Calculated properties

UB4O8 (C2/c); HSE06; calculated electronic band gap 2.84 eV
TlCu2InCl6 (R-3); evGW0@PBEsol; calculated electronic band gap 3.30 eV
V4GaGeC2(11-20) surface (P-6m2), 5.9 Å film; r2SCAN; calculated electronic band gap 0.00 eV
CrSe (I4/mmm); HSE06; calculated electronic band gap 1.06 eV